| crystal | space group | theory | remark | result |
|---|---|---|---|---|
| NbWRu6Si4 | #139 | PET-OMAD-S (machine-learned potential) | - | unit-cell volume 315.4 Å³; number of atoms in the cell 24 |
| Cu2GeO5 | #2 | r2SCAN+rVV10 | - | volume of the conventional unit cell (16 atoms) 163.2 Å³; volume per atom 10.20 Å³ |
| K2NaGaAs2 | #72 | r2SCAN meta-GGA | - | volume of the conventional unit cell 656.2 Å³; number of formula units Z 4; volume per atom 27.34 Å³ |
| Rb3SbF6 | #146 | SevenNet-l3i5 (machine-learned potential) | - | cell volume V (hexagonal axes, 30 atoms) 661.0 Å³; volume per atom 22.03 Å³ |
| Cs3Rb2AuBiSb | #160 | HSE06 hybrid DFT | - | unit-cell volume (hexagonal axes) 1084 Å³; number of atoms in the cell 24 |
| Fe2Ga2Ge | #12 | SevenNet-0 (machine-learned potential) | not the ground state | unit cell volume (10 atoms) 141.6 Å³ |
| VPtS2Te2 | #10 | r2SCAN+D3(BJ) | - | unit cell volume 135.2 Å³; number of atoms in the cell 6 |
| RbMgAsCl6 | #149 | PET-OMat-S (machine-learned potential) | - | volume of the conventional unit cell 278.2 Å³; number of formula units Z 1; volume per atom 30.91 Å³ |